Simulation summary

DFT (r2SCAN) run on CaY2S3 (space group C2/m), (131) surface finished: surface energy per unit area = 0.7 J m⁻²